Calculated properties

r2SCAN meta-GGA run on PdHfO4 [P-3m1] finished: magnetic moment = 0.00 μB/formula unit
DFT (PBEsol) run on Cd2MnTe3 [Cm] finished: magnetic moment = 0.00 μB/formula unit
r2SCAN meta-GGA run on BaLaMg2 [P4/mmm] finished: total magnetic moment = 0.23 μB/formula unit
r2SCAN meta-GGA run on half-Heusler LiMgSb finished: total spin moment = 0.00 μB per formula unit
r2SCAN meta-GGA run on ThMn3CoP12 [R-3] (remark: the magnetic order is undecided) finished: magnetic moment = 2.00 μB per formula unit
r2SCAN+U run on Ca3MoO6 [Ia-3] finished: total spin moment = 0.00 μB/formula unit
r2SCAN meta-GGA run on Hf5Te4 [I4/m] finished: total spin moment = 0.00 μB per formula unit
r2SCAN meta-GGA run on CoRu2Zn [P-6m2] (remark: the magnetic order is undecided) finished: magnetic moment per formula unit = 1.6 μB
r2SCAN+U run on Mg3Mn2TiO6 [C2] finished: net moment per formula unit = 8.00 μB
vdW-DF2 run on W2Mo2RuRhCo10 [Imm2] (remark: another spin order may be lower) finished: magnetic moment = 2.05 μB/formula unit
DFT (PBEsol) run on PdCo2RuGe2 [P-6m2] (remark: another spin order may be lower) finished: total magnetic moment = 2.04 μB per formula unit
r2SCAN+rVV10 run on Li2InSb [Fm-3m] finished: net magnetic moment = 0.00 μB per formula unit
BLYP run on α-MnAs [P63/mmc] finished: magnetic moment per formula unit = 3.15 μB
r2SCAN meta-GGA run on MgHgSe2 [Pmn2_1] finished: net magnetic moment = 0.00 μB per formula unit
r2SCAN meta-GGA run on Rb3MgTiBr9 [P-31m] finished: net magnetic moment = 0.00 μB per formula unit
r2SCAN+U run on Rb2MnF4 [I4/mmm] finished: magnetic moment = 0.00 μB/formula unit
r2SCAN+rVV10 run on BiPdO3 [Cmcm] finished: total magnetic moment = 0.00 μB per formula unit
r2SCAN meta-GGA run on Fe3Ni6Ir [P2_1/m] finished: magnetic moment = 14.12 μB per formula unit
r2SCAN meta-GGA run on AgTiVO5 [P2_12_12_1] finished: magnetic moment = 0.00 μB/formula unit
r2SCAN meta-GGA run on LuAgO2 [P63/mmc] finished: magnetic moment per formula unit = 0.00 μB
r2SCAN meta-GGA run on KTlZr2Te4 [R-3m] (remark: the magnetic order is undecided) finished: magnetic moment = 1.55 μB/formula unit
r2SCAN meta-GGA run on CaMn2Sb2 [P-3m1] (remark: not the ground state) finished: magnetic moment per formula unit = 8.53 μB
DFT (PBE) run on CaReMnB6 [Imm2] finished: total spin moment = 0.00 μB per formula unit
r2SCAN+rVV10 run on Ba3GeTe5 [Pnma] finished: total spin moment = 0.00 μB per formula unit